Calculated properties

Task: estimate the r2SCAN result for Y4Se7 [P-42m, no. 111].
Answer: ε2 at 3 eV excluding the intraband (Drude) term 2.2 and ε2 at 5 eV excluding the intraband (Drude) term 11

Task: estimate the r2SCAN result for Mg2Ag8Ga [C2/m, no. 12].
Answer: ε2 at 3 eV excluding the intraband (Drude) term 5.8 and ε2 at 5 eV excluding the intraband (Drude) term 3.2

Task: estimate the r2SCAN+rVV10 result for samarium tritelluride [Cmcm, no. 63].
Answer: ε2 at 3 eV excluding the intraband (Drude) term 7.7 and ε2 at 5 eV excluding the intraband (Drude) term 9.9

Q: What does r2SCAN give for Zr3IrAu2Zn3 [P-62m, no. 189]?
A: The ε2 at 0.5 eV excluding the intraband (Drude) term is 86, the ε2 at 0.75 eV excluding the intraband (Drude) term is 44, the ε2 at 1 eV excluding the intraband (Drude) term is 27, the ε2 at 1.25 eV excluding the intraband (Drude) term is 16, the ε2 at 1.5 eV excluding the intraband (Drude) term is 15 and the ε2 at 2 eV excluding the intraband (Drude) term is 21.

Q: What does r2SCAN give for Pt2ZnAl2 [P4/mbm, no. 127]?
A: The ε2 at 0.5 eV excluding the intraband (Drude) term is 49, the ε2 at 0.75 eV excluding the intraband (Drude) term is 45, the ε2 at 1 eV excluding the intraband (Drude) term is 29, the ε2 at 1.25 eV excluding the intraband (Drude) term is 32, the ε2 at 1.5 eV excluding the intraband (Drude) term is 28 and the ε2 at 2 eV excluding the intraband (Drude) term is 20.

Q: What does r2SCAN give for YTiAs [P4/nmm, no. 129]?
A: The ε2 at 3 eV excluding the intraband (Drude) term is 11 and the ε2 at 5 eV excluding the intraband (Drude) term is 8.1.

Task: estimate the r2SCAN result for CoAl3 [P6_3/mmc, no. 194].
Answer: ε2 at 3 eV excluding the intraband (Drude) term 18 and ε2 at 5 eV excluding the intraband (Drude) term 17

Q: What does r2SCAN give for Sc2HfNi3 [Cmmm, no. 65]?
A: The ε2 at 0.5 eV excluding the intraband (Drude) term is 39, the ε2 at 0.75 eV excluding the intraband (Drude) term is 27, the ε2 at 1 eV excluding the intraband (Drude) term is 22, the ε2 at 1.25 eV excluding the intraband (Drude) term is 13, the ε2 at 1.5 eV excluding the intraband (Drude) term is 8.2 and the ε2 at 2 eV excluding the intraband (Drude) term is 8.0.

Q: What does r2SCAN give for Sr2CaMg6 [P6/mmm, no. 191]?
A: The ε2 at 3 eV excluding the intraband (Drude) term is 4.4 and the ε2 at 5 eV excluding the intraband (Drude) term is 1.9.

Q: What does r2SCAN give for Sr2Pt3Sn4Ge [P-4m2, no. 115]?
A: The ε2 at 0.5 eV excluding the intraband (Drude) term is 91, the ε2 at 0.75 eV excluding the intraband (Drude) term is 53, the ε2 at 1 eV excluding the intraband (Drude) term is 35, the ε2 at 1.25 eV excluding the intraband (Drude) term is 31, the ε2 at 1.5 eV excluding the intraband (Drude) term is 26 and the ε2 at 2 eV excluding the intraband (Drude) term is 14.

Q: What does r2SCAN give for Y4IrPd2 [R-3m, no. 166]?
A: The ε2 at 0.5 eV excluding the intraband (Drude) term is 48, the ε2 at 0.75 eV excluding the intraband (Drude) term is 58, the ε2 at 1 eV excluding the intraband (Drude) term is 40, the ε2 at 1.25 eV excluding the intraband (Drude) term is 25, the ε2 at 1.5 eV excluding the intraband (Drude) term is 15 and the ε2 at 2 eV excluding the intraband (Drude) term is 12.

Task: estimate the r2SCAN result for CaAu6Sn2 [P4/mmm, no. 123].
Answer: ε2 at 0.5 eV excluding the intraband (Drude) term 37, ε2 at 0.75 eV excluding the intraband (Drude) term 46, ε2 at 1 eV excluding the intraband (Drude) term 47, ε2 at 1.25 eV excluding the intraband (Drude) term 31, ε2 at 1.5 eV excluding the intraband (Drude) term 21 and ε2 at 2 eV excluding the intraband (Drude) term 25

Q: What does r2SCAN give for Y2Pt8As [Amm2]?
A: The ε2 at 0.5 eV excluding the intraband (Drude) term is 80, the ε2 at 0.75 eV excluding the intraband (Drude) term is 55, the ε2 at 1 eV excluding the intraband (Drude) term is 50, the ε2 at 1.25 eV excluding the intraband (Drude) term is 43, the ε2 at 1.5 eV excluding the intraband (Drude) term is 32 and the ε2 at 2 eV excluding the intraband (Drude) term is 21.

Task: estimate the r2SCAN result for Nb6WIn [Pm-3, no. 200].
Answer: ε2 at 3 eV excluding the intraband (Drude) term 17 and ε2 at 5 eV excluding the intraband (Drude) term 11

Q: What does r2SCAN give for La2Ir4InSi3 [P-4m2]?
A: The ε2 at 0.5 eV excluding the intraband (Drude) term is 35, the ε2 at 0.75 eV excluding the intraband (Drude) term is 35, the ε2 at 1 eV excluding the intraband (Drude) term is 34, the ε2 at 1.25 eV excluding the intraband (Drude) term is 27, the ε2 at 1.5 eV excluding the intraband (Drude) term is 22 and the ε2 at 2 eV excluding the intraband (Drude) term is 16.

Task: estimate the r2SCAN result for Ca4RhSn8 [Pmm2, no. 25].
Answer: ε2 at 0.5 eV excluding the intraband (Drude) term 111, ε2 at 0.75 eV excluding the intraband (Drude) term 72, ε2 at 1 eV excluding the intraband (Drude) term 50, ε2 at 1.25 eV excluding the intraband (Drude) term 41, ε2 at 1.5 eV excluding the intraband (Drude) term 26 and ε2 at 2 eV excluding the intraband (Drude) term 13